Computed values

rVV10 predicts that La$_{4}$TeSe$_{3}$At$_{4}$ [Cm, No. 8] has a unit cell volume of 969.6 Å³ and a number of formula units Z of 2.
r2SCAN gives BaCuSn2 [Cmcm] a unit cell volume (Z = 4) of 435.4 Å³.
r2SCAN+U gives LuNi7O8 [I4/mmm] a unit cell volume of 312.3 Å³ and a number of formula units Z of 2.
HSE06 gives Y$_{4}$Bi$_{2}$AsTe [P2/m, No. 10] a unit cell volume (8 atoms) of 231.2 Å³ and a volume per atom of 28.91 Å³.
vdW-DF-cx gives Ca$_{2}$InTaO$_{6}$ [P4/mmm, No. 123] a unit cell volume of 133.8 Å³ and a number of formula units Z of 1.
PET-OMat-S (machine-learned potential) predicts that La$_{4}$FeCuO$_{8}$ [Cmmm, No. 65] has a unit cell volume of 413.8 Å³ and a number of atoms in the cell of 28.
r2SCAN+rVV10 predicts that TlTaBr$_{5}$Cl$_{3}$ [P1, No. 1] has a unit cell volume (10 atoms) of 294.0 Å³.
LDA predicts that Rb$_{3}$TaSeTe$_{3}$ [R3m, No. 160] has a unit cell volume (hexagonal axes) of 896.2 Å³ and a number of formula units Z of 3.
r2SCAN predicts that Au$_{13}$Ge$_{2}$ [P$\bar{1}$, No. 2] has a unit cell volume (15 atoms) of 273.3 Å³.
r2SCAN+rVV10 gives TaGe2Sb [R3m] a unit cell volume (hexagonal axes) of 247.2 Å³, a number of atoms in the cell of 12 and a volume per atom of 20.60 Å³.
PBEsol predicts that Ga$_{2}$AsPO$_{6}$ [R3m, No. 160] has a unit cell volume (hexagonal axes) of 372.9 Å³ and a number of atoms in the cell of 30.
r2SCAN predicts that Y$_{2}$RhIr [P4/mmm, No. 123] has a unit cell volume of 79.76 Å³, a number of formula units Z of 1 and a volume per atom of 19.94 Å³.
PET-MAD-S 1.6 (machine-learned potential) gives Mg$_{3}$ZnO$_{4}$ [Pm$\bar{3}$m, No. 221] a unit cell volume of 75.11 Å³, a number of formula units Z of 1 and a volume per atom of 9.389 Å³.
PET-OMat-S (machine-learned potential) gives KGdIr$_{2}$Se$_{6}$ [P4/mmm, No. 123] a unit cell volume (Z = 1) of 238.3 Å³ and a volume per atom of 23.83 Å³.
SevenNet-0+D3(BJ) (machine-learned potential) gives Ga$_{2}$SeS [P$\bar{6}$m2, No. 187] a unit cell volume of 185.2 Å³, a number of atoms in the cell of 8 and a volume per atom of 23.15 Å³.
r2SCAN+D3(BJ) predicts that PbZrBr6 [P312] has a unit cell volume (Z = 1) of 280.4 Å³.
r2SCAN predicts that Hf$_{3}$Rh$_{4}$Sn$_{4}$ [P$\bar{4}$3m, No. 215] has a unit cell volume (11 atoms) of 245.1 Å³.
PBE predicts that PtPdGeSi [Pmc2$_{1}$, No. 26] has a unit cell volume of 128.2 Å³ and a number of atoms in the cell of 8.
r2SCAN predicts that Pt$_{5}$Ag [P$\bar{6}$2m, No. 189] has a unit cell volume of 93.86 Å³ and a number of atoms in the cell of 6.
PBEsol gives Ga5AlP4Sb2 [Pmm2] a unit cell volume of 272.5 Å³, a number of atoms in the cell of 12 and a volume per atom of 22.71 Å³.
r2SCAN gives Sr$_{2}$PdH$_{4}$ [Pnma, No. 62] a unit cell volume (28 atoms) of 405.7 Å³.
PBEsol predicts that RuFe2Ni [P4/mmm] has a unit cell volume (Z = 1) of 46.20 Å³.
AM05 gives Ti2Al3 [P4/m] a unit cell volume of 157.1 Å³ and a number of atoms in the cell of 10.
r2SCAN+U gives CoPO$_{4}$·H$_{2}$O [C2/c, No. 15] a unit cell volume (36 atoms) of 347.8 Å³ and a volume per atom of 9.660 Å³.